Cs2P2S6 (Immm)
functional: r2SCAN+rVV10 and r2SCAN
electron Frohlich coupling: 2.64
electron polaron binding: 57 meV
electron polaron mass: 1.8 m_e
hole Frohlich coupling: 3.34
hole polaron binding: 72 meV
hole polaron mass: 3.7 m_e